DFT results

- NbPt₂ (Immm), temp. 300 K: r2SCAN (remark: metallic, and in good metals electrons carry most of the heat; the lattice part leaves out scattering by electrons, so may be too high) electronic contribution to the thermal conductivity at 300 K (Wiedemann–Franz law) 59 W/m·K, κ_lat (a axis) 13 W/m·K, b-direction phonon thermal conductivity k_ph 8.1 W/m·K, lattice part of the thermal conductivity along c 6.8 W/m·K
- LaNiCuAl (R3m): r2SCAN hyperbolic bandwidth 0.00 eV, interband ε_2 averaged over 800–2500 nm 32
- neodymium oxide (Nd₂O₃) (R3̄), vacant oxygen site: the study of a defect in HSE06 (with r2SCAN's lattice and size correction) (remark: 4f levels left out) E_C − E_D (HSE06) 1.05 eV, distance of the deepest anion-vacancy transition level from the closest band edge in HSE06 2.11 eV
- Lu₆WO₁₂ (R3̄), zirconium dopant on a lutetium site, at the chemical potential limit most favorable to the defect: r2SCAN with HSE06 band edges (remark: further charges may be stable) energy of formation for net charge +1 with the electron chemical potential at the VBM -3.20 eV, energy of formation for net charge 0 with the electron chemical potential at the VBM 0.01 eV
- Sr6MgW4O18 (P1): r2SCAN+U mean Bader charge on strontium atoms 1.65 e, mean Bader charge on magnesium atoms 1.74 e, mean Bader charge on tungsten atoms 2.94 e, mean Bader charge on oxygen atoms -1.30 e
- RhCu8 (I4/mmm): r2SCAN reflectivity for light of wavelength 450 nm 59 %, reflectivity for light of wavelength 550 nm 63 %, reflectivity for light of wavelength 633 nm 67 %, reflectivity for light of wavelength 650 nm 68 %
- CeCo₂As₂ (I4/mmm): r2SCAN average Bader volume of Ce 19.9 Å³, average Bader volume of Co 12.5 Å³, average Bader volume of As 19.0 Å³
- In₃AlSbAs₃ (Pmm2): LDA (remark: without LO-TO splitting) highest optical phonon frequency at Γ 328 cm-1
- SrAg₂SnSe₂S₂ (C2): r2SCAN+rVV10 heat of formation -0.83 eV per atom
- RuCo4Ni (Amm2), (110) surface, 6.4 Å film: HSE06 (remark: doubtful: it includes the strain energy of another functional's geometry) specific surface energy 1.74 J/m2
- CuAg₂Au₈ (C2/m): r2SCAN interband ε_2 averaged over 800–2500 nm 16
- rhombohedral barium bismuthate(101̄0), t_film = 7.1 Å: r2SCAN+SOC surface ionisation energy 5.23 eV
- Ba₂LaTaO₆ (C2/m), uniaxially strained by -1% along [100]: PBEsol strain energy 0.858 meV atom⁻¹, σ (uniaxial, tension positive) -1.602 GPa
- C49-TiSi2 on InAs(001): r2SCAN with HSE06 band edges (remark: this method failed a lab check: a barrier's change between two contacts on one III–V crystal; this method failed a lab check: a barrier's change between two nitrides or other such compounds on Si or Ge) barrier height Φ_Bn -0.326 eV, barrier height Φ_Bp 0.575 eV
- thallium pyrovanadate (Tl₄V₂O₇) (P3̄m1), hole-type charge carriers: r2SCAN + spin-orbit coupling thermopower S with 1e+18 carriers/cm³ at 600 K 570 μV/K, thermopower S with 1e+19 carriers/cm³ at 600 K 375 μV/K, thermopower S with 1e+20 carriers/cm³ at 600 K 203 μV/K, thermopower S with 1e+21 carriers/cm³ at 600 K 110 μV/K
- Ba2AuAs (R3m): r2SCAN + spin-orbit coupling SOC-induced valence-band spin splitting 32 meV, valence-band spin-splitting coefficient α 0.28 eV Å, conduction-band spin splitting 31 meV, conduction-band spin-splitting constant α 0.49 eV Å